## SrHfN2 (space group P4/nmm)
hybrid DFT (HSE06) results
formation energy: -1.44 eV/atom

## L12 GaNi$_{3}$
DFT (r2SCAN) results
density: 9.21 g/cm³
energy above competing phases: -30 meV/atom
cohesive energy: 4.48 eV/atom
states at Fermi level: 0.52 per eV per atom

## K$_{3}$S$_{4}$Sb (space group No. 217)
DFT-PBE results
density: 2.51 g/cm³
energy above competing phases: 8 meV/atom
cohesive energy: 3.09 eV/atom

## BaTiO3 (space group P63mc)
DFT (r2SCAN) results
density: 5.82 g/cm³
energy above competing phases: 7 meV/atom
cohesive energy: 6.45 eV/atom
measured: BaTiO3 (phase not stated): density 6.017 g/cm³ (annealed commercial powder, X-ray diffraction)

## CdSSeZn (space group No. 156)
DFT-PBEsol results
volume: 23.6 Å³/atom

## Hf3SSe2Te3 (space group P3m1), neutral Se vacancy (site 1 of 2), 36-atom cell
r2SCAN+D3(BJ) results
mean outward shift of the defect site's first shell of neighbours: 0.025 Å
largest shift of a host atom: 0.029 Å

## tetradymite-type Bi$_{2}$Se$_{2}$Te, 2D sheet, 3 layers thick
DFT (LDA) results
cleavage energy: 0.31 J/m2

## MgPbSe$_{2}$ (space group No. 166)
GLLB-SC results
hole mass (harmonic mean over directions): 0.310 m_e

## orthorhombic P$_{2}$Si (space group No. 62)
r2SCAN+rVV10 results
magnetic moment: 0.00 μB/atom

## CsF$_{4}$KSn (space group No. 62)
DFT (r2SCAN) results
volume: 21.7 Å³/atom

## AlCTiW (space group No. 186)
DFT (r2SCAN) results
density of states within about 0.2 eV of the Fermi level: 0.418 states/eV per atom

## YLi2B2C (space group I4/mmm)
DFT-PBEsol results
volume: 12.5 Å³/atom